Calculated properties

* Nb3InS6 (P63/mcm, #193): r2SCAN EFG Vzz (In) -4.76 ×10²¹ V/m², In-site field-gradient asymmetry parameter 0.00, absolute value of eQV_zz/h at the indium nucleus 88.9 MHz, max. NQR freq. (In) 14.8 MHz, EFG Vzz (S) 4.15 ×10²¹ V/m², S-site field-gradient asymmetry parameter 0.38
* Zr6Rb8GeBr20 (Fm-3m, #225): r²SCAN+rVV10 EFG Vzz (Rb) -6.64 ×10²¹ V/m², Rb-site field-gradient asymmetry parameter 0.00, absolute value of eQV_zz/h at the rubidium nucleus 21.4 MHz, max. NQR freq. (Rb) 10.7 MHz, EFG Vzz (Zr) -7.57 ×10²¹ V/m², Zr-site field-gradient asymmetry parameter 0.00
* AlV3Nb2 (R-3m, #166): optB88-vdW mean density of states in a window of roughly ±0.4 eV centred on EF 1.105 states/eV per atom
* ZrHf2Sc6 (Amm2, #38), (122) facet: PBEsol surface energy per unit area 1.5 J/m2
* Hg2Li2Fr2Te3Se (C2, #5): r2SCAN mean atomic volume 34 Å³ per atom
* TaMo (C2/m), (010) surface, 9.0 Å film: HSE06 theoretical band gap Eg 0.0 eV
* C6H4N2O6 (P21/c, #14): r²SCAN + SOC valence-band spin-splitting energy 0.00 meV, valence-band spin-splitting strength αv 0.00 eV Å, spin splitting of the conduction band 0.00 meV, linear spin-splitting coefficient of the conduction band 0.00 eV Å
* SnCoF6 (R-3, #148), Fe-for-Co substitution (Fe(Co)), 1 in 4: PBEsol cell spin magnetic moment 13 μ_B, largest single-site spin moment (m_max) 3.657 μ_B
* Zn8PdIr2 (Cmmm, #65): r2SCAN average QTAIM atomic volume of Ir 20.2 Å^3, average QTAIM atomic volume of Pd 18.8 Å^3, average QTAIM atomic volume of Zn 13.0 Å^3
* C24H23BrO3 (P1, #1): r²SCAN + SOC SOC-corrected r2SCAN band gap 2.88 eV
* La6GeTe5 (C2/m, #12): r²SCAN+rVV10 mean density of states in a window of roughly ±0.4 eV centred on EF 0.544 states/eV per atom
* ZnNiBaF6 (P312, #149): HSE06 largest single-site spin moment (m_max) 1.800 μ_B
* Cs2SnP2Se6 (P21/c): vdW-DF-cx lattice constant a 10.118 Å, length of lattice vector b 13.026 Å, length of lattice vector c 10.777 Å, β angle 94.26 °
* CsAuTe (Pmma), (001) surface, 21.8 Å film: HSE06 surface energy per unit area 0.1 J/m2
* MnVFeSi (F-43m), 1 + 1 superlattice: r2SCAN (remark: not the ground state; doubtful) net magnetization 1.1 Bohr magnetons per atom
* TiMn2Te4 (C2/m, #12): r2SCAN maximum local magnetic moment 4.29 μ_B, saturation magnetisation μ_0M_s 0.64 T, magnitude of the spin polarisation of the Fermi-level density of states 98 %, E(lowest non-FM order) − E(FM) 7 meV per magnetic atom
* Zr6Ta2NbC2N7 (R3m): r2SCAN mean atomic volume 12 Å³ per atom
* SnCdCu2Se2S2 (Fmm2, #42), Al-for-Sn substitution (Al(Sn)): HSE06 (0/-) thermodynamic transition level above the valence band edge 0.05 eV, (0/-) thermodynamic transition level below the conduction band edge 0.81 eV
* CdBi2O4 (P42/mbc, #135): HSE06 theoretical minimum direct band gap 3.81 eV
* AgHSe (Aem2, #39), +3% biaxial strain in the (100) plane: rVV10 lowest zone-center optical phonon frequency (negative if imaginary) 47.05 cm^-1
* Sb2SeS2 (C2/m, #12): r²SCAN+rVV10 hull distance 57 meV atom⁻¹, cohesive energy of the solid 3.14 eV atom⁻¹, crystallographic density Dx 4.84 g cm⁻³, formation energy with SOC -0.243 eV atom⁻¹
* PbCdKRb (Ama2, #40): r2SCAN effective electron mass in the a direction 0.30 m₀, effective electron mass in the c direction 0.64 m₀, electron effective mass along b 1.7 m₀
* In2IrNi (P4/mmm, #123): r2SCAN G 56.9 GPa, tensile modulus 153 GPa, lateral contraction ratio ν 0.34, crystallographic density Dx 12.5 g cm⁻³, bulk modulus −V(∂P/∂V) 163 GPa, elastic anisotropy index Aᵁ 1.2
* Zn2AgSr2 (C2/m, #12): r2SCAN mean atomic volume 28 Å³ per atom
* Ba6As2NS (P21/c, #14): r²SCAN+rVV10 EFG Vzz (As) -3.03 ×10²¹ V/m², As-site field-gradient asymmetry parameter 0.69, absolute value of eQV_zz/h at the arsenic nucleus 22.8 MHz, max. NQR freq. (As) 12.3 MHz, EFG Vzz (N) 0.90 ×10²¹ V/m², N-site field-gradient asymmetry parameter 0.88
* FeRh3O6 (R3): r2SCAN theoretical band gap Eg 0.7 eV
* CsHO (Cmc21), +3% biaxial strain in the (001) plane: AK13 theoretical minimum vertical band gap 6.217 eV
* a-Se-Ge-As (35 at.% Ge and 17 at.% As, balance Se): r²SCAN+rVV10 (remark: a learned potential made the glass) cv (harmonic, 500 K) 0.321 kJ/(kg K), cv (harmonic, 600 K) 0.323 kJ/(kg K)
* B4As3P (Pmc21, #26): HSE06 theoretical band gap Eg 1.9 eV
* ZnAu2Pt (P4/mmm, #123): r2SCAN ⟨q_Bader⟩(Pt) -0.36 e, ⟨q_Bader⟩(Au) -0.19 e, ⟨q_Bader⟩(Zn) 0.75 e
* TeAs2 (P-3m1), Sb substituting for As (site 3 of 3), 1 in 42: r²SCAN+D3(BJ) theoretical energy separation between the highest filled and lowest empty states 0.000 eV
* BaCaAuZn (Amm2): r2SCAN theoretical band gap Eg 0.0 eV